DFT results

Nb15O37 in C2, no. 5 by r2SCAN → unit cell volume (Z = 2) 1432 Å³
Hf12TeS3 in P1, no. 1 by PBEsol → unit cell volume (16 atoms) 305.3 Å³
Cd2Si2PAs3 in C2, no. 5 by HSE06 → unit cell volume 372.2 Å³, number of formula units Z 2
NaTh3 in Pm-3m, no. 221 by r2SCAN → unit cell volume (4 atoms) 127.7 Å³